First-principles data

compound; symmetry; method; ε(0)
Ag2BiBr4Cl2Na; P1, no. 1; r²SCAN; 11.6